First-principles data

- Sn3C2Ge [Pm]: PBE unit cell volume 244.6 Å³, number of formula units Z 2
- YSeF [C2/m]: SevenNet-0+D3(BJ) (machine-learned potential) unit cell volume (Z = 4) 251.8 Å³
- ThTaN3 [Pnma]: r²SCAN+rVV10 unit cell volume (Z = 4) 260.2 Å³
- Pb3BeS4 [P4/mmm]: r2SCAN unit cell volume 198.4 Å³, number of atoms in the cell 8